| Formula | Space group | Theory | Result |
|---|---|---|---|
| Cu2Ge2STe3 | R3m, #160 | r²SCAN+rVV10 | volume of the unit cell (hexagonal axes) 506.3 Å³; number of formula units Z 3 |
| RbNpTiO5 | C2/c, #15 | r²SCAN+U | volume of the conventional unit cell 542.7 Å³; number of formula units Z 4 |
| Tl5Te2Cl | I4/mcm, #140 | r²SCAN+rVV10 | unit cell volume (Z = 4) 1025 Å³ |
| WNi12Ge3 | Im-3m, #229 | PBEsol | unit-cell volume (Z = 2) 355.8 Å³ |